{"compound": "Sc3Hf2B4N3", "space_group": "P63mc", "system": "(10-10) surface", "method": "DFT-r2SCAN", "vacuum work function [eV]": 3.29}
{"compound": "Ag8Zn4Ga", "space_group": "C2/m", "method": "DFT-r2SCAN", "unscreened Drude plasma energy [eV]": 7.54, "minimum unscreened plasma energy over polarizations [eV]": 7.15, "localised surface plasmon Q factor (−ε_1/ε_2) for 633 nm light": 1.4, "solar absorptance of an opaque sample [%]": 18, "T_lum (film thickness 10 nm) [%]": 29, "width of the hyperbolic frequency range [eV]": 0.00}
{"compound": "AgIn(SO4)2", "space_group": "C2/m", "system": "Cl substitutional on O, site 4i at 0.27 0 0.11", "method": "DFT-HSE06", "(-1/+1) level relative to the valence band maximum [eV]": 2.23, "(-1/+1) level's depth below the conduction band minimum [eV]": 2.08}
{"compound": "cubic YOH", "space_group": "F-43m", "method": "DFT-r2SCAN", "calculated band-gap energy [eV]": 4.16, "experiment": "YOH (fcc): optical gap = 3.6 eV (film, direct allowed transitions, approximate value)"}